Calculated properties

Cu2InCrO4 in P-3m1, at 600 K / r²SCAN+U / κ_L along a 12 W/(m·K) / lattice thermal conductivity along [010] 12 W/(m·K) / κ_L,c 16 W/(m·K)
BaCrTeO6 in C2, at 600 K / r2SCAN meta-GGA / phonon thermal conductivity 1.9 W/(m·K) / isotopically pure lattice thermal conductivity 1.9 W/(m·K) / lattice contribution to the thermal conductivity with 100 nm grains 1.7 W/(m·K) / phonon thermal diffusivity D_ph 0.73 mm²/s / heat capacity at constant volume (C_v) 2.58 MJ/(m³ K) / heat-capacity-weighted anharmonic phonon linewidth as a percentage of frequency 6.2
MgFeSiO4 in Pnma, at 300 K / r²SCAN+U / κ_L along a 4.0 W/(m·K) / lattice thermal conductivity along [010] 8.6 W/(m·K) / κ_L,c 8.3 W/(m·K)
MgNiF4 in I41md, at 300 K / r²SCAN+U / phonon thermal conductivity 14 W/(m·K) / isotopically pure lattice thermal conductivity 14 W/(m·K) / lattice contribution to the thermal conductivity with 100 nm grains 10 W/(m·K) / phonon thermal diffusivity D_ph 4.5 mm²/s / heat capacity at constant volume (C_v) 3.09 MJ/(m³ K) / heat-capacity-weighted anharmonic phonon linewidth as a percentage of frequency 1.3
stannite CuZn2GaSe4 in I-42m, at 600 K / r2SCAN meta-GGA / κ_L along a 4.0 W/(m·K) / lattice thermal conductivity along [010] 4.0 W/(m·K) / κ_L,c 4.4 W/(m·K)
Ca3(BO3)P in P63/mmc, at 300 K / r2SCAN meta-GGA / phonon thermal conductivity 3.4 W/(m·K) / isotopically pure lattice thermal conductivity 3.4 W/(m·K) / lattice contribution to the thermal conductivity with 100 nm grains 2.7 W/(m·K) / phonon thermal diffusivity D_ph 1.8 mm²/s / heat capacity at constant volume (C_v) 1.91 MJ/(m³ K) / heat-capacity-weighted anharmonic phonon linewidth as a percentage of frequency 2.5
SiS2 (silicon(IV) sulfide) in Pna21, at 300 K / r2SCAN meta-GGA / phonon thermal conductivity 7.1 W/(m·K) / isotopically pure lattice thermal conductivity 7.2 W/(m·K) / lattice contribution to the thermal conductivity with 100 nm grains 4.5 W/(m·K) / phonon thermal diffusivity D_ph 4.6 mm²/s / heat capacity at constant volume (C_v) 1.53 MJ/(m³ K) / heat-capacity-weighted anharmonic phonon linewidth as a percentage of frequency 0.86
SrCuScSe3 in Cmcm, at 300 K / r2SCAN meta-GGA / phonon thermal conductivity 2.1 W/(m·K) / isotopically pure lattice thermal conductivity 2.1 W/(m·K) / lattice contribution to the thermal conductivity with 100 nm grains 1.6 W/(m·K) / phonon thermal diffusivity D_ph 1.2 mm²/s / heat capacity at constant volume (C_v) 1.75 MJ/(m³ K) / heat-capacity-weighted anharmonic phonon linewidth as a percentage of frequency 2.8
Ti5Te4 in I4/m, at 300 K / r2SCAN meta-GGA (remark: These force constants put the top of the spectrum at 262 cm⁻¹, where frozen waves give 276, so the fit is doubtful) / κ_L along a 2.7 W/(m·K) / lattice thermal conductivity along [010] 2.7 W/(m·K) / κ_L,c 3.1 W/(m·K)
ScAlCO in R-3m, at 300 K / r2SCAN meta-GGA / phonon thermal conductivity 17 W/(m·K) / isotopically pure lattice thermal conductivity 17 W/(m·K) / lattice contribution to the thermal conductivity with 100 nm grains 9.4 W/(m·K) / phonon thermal diffusivity D_ph 6.7 mm²/s / heat capacity at constant volume (C_v) 2.54 MJ/(m³ K) / heat-capacity-weighted anharmonic phonon linewidth as a percentage of frequency 1.7
CuCo3Sn2S8 in Imm2, at 300 K / r2SCAN meta-GGA (remark: metallic, and in good metals electrons carry most of the heat; the lattice part leaves out scattering by electrons, so may be too high) / phonon thermal conductivity 7.1 W/(m·K) / isotopically pure lattice thermal conductivity 7.2 W/(m·K) / lattice contribution to the thermal conductivity with 100 nm grains 3.3 W/(m·K) / phonon thermal diffusivity D_ph 3.4 mm²/s / heat capacity at constant volume (C_v) 2.08 MJ/(m³ K) / heat-capacity-weighted anharmonic phonon linewidth as a percentage of frequency 1.4
IrSiS in P21/c, at 300 K / r2SCAN meta-GGA / phonon thermal conductivity 31 W/(m·K) / isotopically pure lattice thermal conductivity 31 W/(m·K) / lattice contribution to the thermal conductivity with 100 nm grains 11 W/(m·K) / phonon thermal diffusivity D_ph 14 mm²/s / heat capacity at constant volume (C_v) 2.19 MJ/(m³ K) / heat-capacity-weighted anharmonic phonon linewidth as a percentage of frequency 0.38
RbGeIO6 in P312, at 600 K / r2SCAN meta-GGA / κ_L along a 3.9 W/(m·K) / lattice thermal conductivity along [010] 3.9 W/(m·K) / κ_L,c 0.73 W/(m·K)
LiTaO2 in P63/mmc, at 300 K / r2SCAN meta-GGA / κ_L along a 36 W/(m·K) / lattice thermal conductivity along [010] 36 W/(m·K) / κ_L,c 8.2 W/(m·K)
monazite-type calcium sulphate in P21/c, at 300 K / r2SCAN meta-GGA / phonon thermal conductivity 1.9 W/(m·K) / isotopically pure lattice thermal conductivity 1.9 W/(m·K) / lattice contribution to the thermal conductivity with 100 nm grains 1.7 W/(m·K) / phonon thermal diffusivity D_ph 0.82 mm²/s / heat capacity at constant volume (C_v) 2.30 MJ/(m³ K) / heat-capacity-weighted anharmonic phonon linewidth as a percentage of frequency 3.0 [experimental value: CaSO4 (anhydrite, Cmcm): thermal conductivity 4.76 W/(m K) (polycrystal, 298 K)]
La4Zr3O12 in P-1, at 600 K / r2SCAN meta-GGA / phonon thermal conductivity 2.5 W/(m·K) / isotopically pure lattice thermal conductivity 2.5 W/(m·K) / lattice contribution to the thermal conductivity with 100 nm grains 2.1 W/(m·K) / phonon thermal diffusivity D_ph 0.97 mm²/s / heat capacity at constant volume (C_v) 2.61 MJ/(m³ K) / heat-capacity-weighted anharmonic phonon linewidth as a percentage of frequency 5.7